Computed values

With r2SCAN+U, we obtain for CaMnP₄O₁₂ (C2/c) (300 K) a frequency ω at which the normalized cumulative κL of 100 nm grains reaches 50% of 92 1/cm.
With HSE, we obtain for the copper indium gallium oxide CuInGaO₄ (R3m) a highest Cu on-site moment magnitude within atom-centered spheres of 0.77 Bohr magnetons.
With r²SCAN, we obtain for the (10-10) surface of 2H-AgInO2 (P63/mmc) (ending in AgO2 over 2 In) a calculated energy gap at the surface of 0.53 eV.
With r2SCAN+D3(BJ)-ATM, we obtain for the titanium molybdenum sulfide TiMo₃S₈ (Pmm2) a D(E) averaged from about 0.4 eV below to about 0.4 eV above EF of 0.274 states/eV per atom.
Calculations on the rubidium copper gold iodide Rb₂CuAuI₆ (C2/m) with r2SCAN+rVV10 yield a formation energy per atom of -0.77 eV/atom.
With r2SCAN+rVV10 shifted to the HSE06 gap, we obtain for CeAg3Cl7 (Cm) a refractive index along the b axis at 589 nm of 1.93, an index of refraction for 589 nm light polarized perpendicular to the bc-plane of 2.26 and a RI at 589 nm (along c) of 2.72.
Calculations on a film of cubic TiN(100) on rock-salt NdN(100) with r2SCAN+rVV10 with HSE06 band edges (remark: this method failed a lab check: a barrier's change between two metals on one substrate; 4f levels left out) yield an n-type Schottky barrier of -0.451 eV and a p-type Schottky barrier of 0.946 eV.
With r2SCAN+rVV10, we obtain for LiPb2YTe4 (P2/m) an average Bader volume of Li of 4.4 Å^3, an average Bader volume of Pb of 26.9 Å^3, an average Bader volume of Y of 16.8 Å^3 and an average Bader volume of Te of 44.1 Å^3.
With r²SCAN, we obtain for B₂AsN (P-4m2) (at a pressure of 8 GPa) a lowest zone-center optical phonon frequency (negative if imaginary) of 330.2 1/cm.
With r²SCAN, we obtain for SrMg5Sn3 (Cmcm) an Im ε_inter at ħω = 3 eV of 24 and an Im ε_inter at ħω = 5 eV of 3.6.
Calculations on rock-salt PbTe with HSE06 with spin–orbit coupling yield an undoped conductivity σ divided by scattering time τ at room temperature of 0.045 ×10¹⁸ per Ω m s, an undoped conductivity σ divided by scattering time τ at 600 K of 0.91 ×10¹⁸ per Ω m s and an undoped conductivity σ divided by scattering time τ at 900 K of 3.6 ×10¹⁸ per Ω m s.
With PET-OMAD-S (machine-learned potential), we obtain for In6NP2As3 (P3m1) (-2% biaxial strain in the (0001) plane) a strain-induced change in total energy of 7.825 meV/atom and an average in-plane stress (tensile positive) of -2.570 GPa.
With r²SCAN, we obtain for the (110) surface of intermetallic Pt₃In₇ (Im-3m) (half a layer of In termination above Pt) a directionally averaged tensile surface stress of 0.0 N/m.
Calculations on the lanthanum terbium titanium oxide La₂TbTiO₆ (Ibca) with r2SCAN+U (remark: 4f moments left out; the magnetic order is undecided) yield a magnetic moment of 0.00 μB/atom.
With r2SCAN with HSE06's opening, we obtain for amorphous SiO₂/largely crystalline HfO₂ with a mixed oxide layer of 50% Ca and 50% La (remark: a learned potential made the glass) a calculated bandgap (slab calculation) of 4.967 eV.
With r2SCAN+rVV10 with HSE06 band edges, we obtain for MoSe2 on WSTe (remark: this method failed a lab check: barrier for holes) a valence band step from MoSe₂ to WSTe of 0.922 eV.